Simulation summary

We ran r2SCAN+rVV10 on Li₂IrPtCdAl₃ (Pmm2) and found that its ρ is 8.55 g cm⁻³, its cohesion energy is 4.35 eV atom⁻¹ and its electronic DOS g(EF) is 0.303 per eV per atom.
When Ta₂MoOs (Fm3̄m) is calculated with DFT-r2SCAN, the ρ is 16.60 g cm⁻³, the energy relative to competing phases is -85 meV atom⁻¹, the cohesion energy is 7.87 eV atom⁻¹ and the electronic DOS g(EF) is 0.25 per eV per atom.
When TaNiCu₂ (P4/mmm) is calculated with DFT-r2SCAN, the ρ is 11.91 g cm⁻³, the average nearest-neighbor distance ⟨dNN⟩ is 2.491 Å, the lattice constant a is 2.856 Å, the c lattice constant is 6.269 Å and the avg. NN distance at the Cu site (4 neighbors) is 2.419 Å.
When Li₂HF (C2/m) is calculated with DFT-PBEsol, the ρ is 1.753 g cm⁻³, the average nearest-neighbor distance ⟨dNN⟩ is 1.988 Å, the lattice constant a is 4.911 Å, the unit-cell parameter b is 8.486 Å, the c lattice constant is 4.899 Å and the β (conventional cell) is 109.4 °.
We ran DFT-r2SCAN on a-Ta₀.₅₉Nb₀.₂₃Al₀.₁₈ (remark: a learned potential made the glass; some cells are partly ordered) and found that its mass density is 12.3 g cm⁻³.
We ran r2SCAN+rVV10 on Cd₃In (R3̄m) and found that its ρ is 8.35 g cm⁻³, its energy relative to competing phases is 22 meV atom⁻¹, its cohesion energy is 1.64 eV atom⁻¹ and its electronic DOS g(EF) is 0.33 per eV per atom.
We ran r2SCAN+rVV10 on non-crystalline Al₀.₆₇Si₀.₁₈Bi₀.₁₅O₁.₅₉ (remark: a learned potential made the glass) and found that its mass density is 4.18 g cm⁻³.
When GeTi₂C₂Sn (I4̄m2) is calculated with DFT-r2SCAN, the ρ is 5.021 g cm⁻³, the average nearest-neighbor distance ⟨dNN⟩ is 2.152 Å, the lattice constant a is 3.367 Å, the c lattice constant is 18.14 Å and the avg. NN distance at the Ti site (2 neighbors) is 2.021 Å.
We ran r2SCAN+rVV10 on MoO₃ (molybdic oxide) (Pc) (remark: elastically unstable) and found that its ρ is 4.72 g cm⁻³. As measured, MoO3 (orthorhombic, Pnma) has a density of 4.69 g/cm³.
We ran DFT-r2SCAN on TcCoAl (I4mm) and found that its ρ is 8.04 g cm⁻³, its energy relative to competing phases is 169 meV atom⁻¹, its cohesion energy is 5.10 eV atom⁻¹ and its electronic DOS g(EF) is 0.55 per eV per atom.
When CrPd₅As (P4/mmm) is calculated with DFT-PBEsol (remark: not the ground state), the ρ is 10.35 g cm⁻³, the average nearest-neighbor distance ⟨dNN⟩ is 2.553 Å, the lattice constant a is 3.923 Å, the c lattice constant is 6.869 Å and the mean radius of the first coordination shell around the palladium site is 2.716 Å.
When Ti4Si6SeS (Amm2) is calculated with DFT-r2SCAN, the ρ is 4.37 g cm⁻³, the energy relative to competing phases is 27 meV atom⁻¹, the cohesion energy is 5.11 eV atom⁻¹ and the electronic DOS g(EF) is 0.19 per eV per atom.
We ran DFT-r2SCAN on W₁₅Mo₁₆Bi (F4̄3m) and found that its ρ is 14.62 g cm⁻³, its energy relative to competing phases is 95 meV atom⁻¹, its cohesion energy is 6.53 eV atom⁻¹ and its electronic DOS g(EF) is 0.38 per eV per atom.
When non-crystalline silicon aluminum oxynitride (Si₀.₅₈Al₀.₄₂O₀.₇₆₈N₀.₆₈₁) is calculated with r2SCAN+rVV10 (remark: a learned potential made the glass), the mass density is 2.94 g cm⁻³.
We ran r2SCAN+rVV10 on ZnSnSbP (I212121) and found that its ρ is 5.28 g cm⁻³, its energy relative to competing phases is 56 meV atom⁻¹ and its cohesion energy is 2.99 eV atom⁻¹.
We ran r2SCAN+rVV10 on Rb₃Ag₂GaS₄ (P2₁/c) and found that its ρ is 3.75 g cm⁻³, its energy relative to competing phases is 36 meV atom⁻¹ and its cohesion energy is 3.37 eV atom⁻¹.
We ran DFT-r2SCAN on ScTi3Co6Ni2 (R3m) (remark: doubtful) and found that its ρ is 7.151 g cm⁻³, its average nearest-neighbor distance ⟨dNN⟩ is 2.487 Å, its lattice constant a is 4.688 Å, its c lattice constant is 24.14 Å, its average distance d_avg from Co to the 6 nearest atoms is 2.371 Å and its average distance d_avg from Ni to the 6 nearest atoms is 2.425 Å.
We ran DFT-PBEsol on PtFe₅ (C2/m) (no spin) and found that its ρ is 12.14 g cm⁻³ and its average nearest-neighbor distance ⟨dNN⟩ is 2.381 Å.
We ran DFT-r2SCAN on a-Fe₀.₆P₀.₂₅Ni₀.₁₅ (remark: a learned potential made the glass) and found that its mass density is 7.14 g cm⁻³.
We ran r2SCAN+rVV10 on NaCd₂In₆ (P4₂/mnm) and found that its ρ is 7.09 g cm⁻³, its energy relative to competing phases is 44 meV atom⁻¹, its cohesion energy is 2.22 eV atom⁻¹ and its electronic DOS g(EF) is 0.41 per eV per atom.
When TiCrRu5Ir (Amm2) is calculated with DFT-r2SCAN, the ρ is 12.13 g cm⁻³, the average nearest-neighbor distance ⟨dNN⟩ is 2.596 Å, the lattice constant a is 3.769 Å, the unit-cell parameter b is 7.621 Å, the c lattice constant is 7.599 Å and the average distance d_avg from Ir to the 12 nearest atoms is 2.697 Å.
When GeSi₈ (I4₁/amd) is calculated with DFT-r2SCAN, the ρ is 2.69 g cm⁻³, the energy relative to competing phases is 3 meV atom⁻¹ and the cohesion energy is 4.58 eV atom⁻¹.
When amorphous Si77Al23 oxynitride with 13% N is calculated with a learned potential, the mass density is 2.446 g cm⁻³, the number density (ρN) is 73.259 atoms/nm³ and the mean coordination number (CN) of cations is 4.025.
We ran r2SCAN+rVV10 on MnPSe₃ (manganese phosphorus triselenide) (C2/m) and found that its ρ is 4.54 g cm⁻³, its energy relative to competing phases is -60 meV atom⁻¹ and its cohesion energy is 3.53 eV atom⁻¹.
When non-crystalline Si₀.₅₉Mg₀.₃₃Al₀.₀₈O₁.₆₃ is calculated with r2SCAN+rVV10 (remark: a learned potential made the glass), the mass density is 2.649 g cm⁻³, the E-modulus is 86.5 GPa, the cation coordination number (mean) is 4.26, the mean bond distance is 1.789 Å and the formation energy relative to the pure elements is -2.99 eV atom⁻¹.
We ran DFT-r2SCAN on Y₃C₅ (P4/mmm) and found that its ρ is 4.53 g cm⁻³.
We ran r2SCAN+rVV10 on 3R-tantalum diselenide and found that its ρ is 8.40 g cm⁻³ and its energy relative to competing phases is -73 meV atom⁻¹. Measurements on it find a density of 8.6 g/cm³ (3R).
When amorphous Hf55Si45 oxide is calculated with r2SCAN+rVV10 (remark: a learned potential made the glass), the mass density is 5.91 g cm⁻³.
We ran DFT-r2SCAN on TlTa₆Se₈ (P6̄) and found that its ρ is 10.34 g cm⁻³, its energy relative to competing phases is 31 meV atom⁻¹, its cohesion energy is 5.46 eV atom⁻¹ and its electronic DOS g(EF) is 0.26 per eV per atom.
When YBiIn2O6 (Pmc21) is calculated with r2SCAN+rVV10, the ρ is 7.86 g cm⁻³, the energy relative to competing phases is 29 meV atom⁻¹ and the cohesion energy is 5.18 eV atom⁻¹.
When KLiZnO₂ (C2/m) is calculated with DFT-r2SCAN, the ρ is 3.75 g cm⁻³, the energy relative to competing phases is -29 meV atom⁻¹ and the cohesion energy is 3.63 eV atom⁻¹.
When C10H22Cl2CuN2 (C2) is calculated with r2SCAN+rVV10, the ρ is 1.64 g cm⁻³.